DFT results

At the HSE06 level, F6 Li1 Rb2 Y1 [Fm3̄m, #225] shows a calculated bandgap energy of 9.35 eV.

At the r²SCAN level, Cl1 O4 Th1 V1 [C2/m, #12] shows a shortest V–O bond length of 1.68 Å, a shortest Th–O bond length of 2.30 Å and a shortest Th–Cl bond length of 2.87 Å.

At the r2SCAN+rVV10 level, Ag1 Gd1 Rb1 Te3 [Cmcm, #63] shows an unscreened plasma frequency of 2.03 eV, a square root of the mean-square Fermi velocity of 2.85 ×10⁵ m/s, a product of electrical resistivity ρ and carrier mean free path λ of 39.2 ×10⁻¹⁶ Ω m², a smallest principal plasma frequency of 0.78 eV, a maximum Drude plasma frequency of 2.46 eV and a resistivity–mean free path product along the best axis of 27.5 ×10⁻¹⁶ Ω m².

According to HSE06+D3, NbMo2O8F [P21/m] has a volume of 12.6 Å3/atom.

At the r²SCAN level, the NbPd₃–β-Ga₂O₃(001) interface shows an energy per unit interface area of 1.61 J/m2.

At the PBEsol level, Cd3 Hg2 Te5 [R3m, #160] shows a bulk modulus of 42 GPa.

At the HSE06 with spin–orbit coupling level, I1 Sb1 Se1 [Pnma, #62] shows an intrinsic a-axis conductivity per unit relaxation time (σa/τ) at T = 900 K of 7.8e-05 ×10¹⁸ per Ω m s, an undoped electrical conductivity over relaxation time along the b axis at 900 K of 0.00051 ×10¹⁸ per Ω m s and a c-axis electrical conductivity per relaxation time σ/τ of the undoped material at 900 K of 0.00021 ×10¹⁸ per Ω m s.

According to r2SCAN+rVV10, C₇H₁₁N₃O₂S [P1̄, #2] has a modulus of rigidity of 7.4 GPa, a Young's modulus E of 19.3 GPa, a negative ratio of transverse to axial strain of 0.30, a mass per unit volume of 1.57 g/cc, a modulus of hydrostatic compression of 14.6 GPa and a universal anisotropy of 10.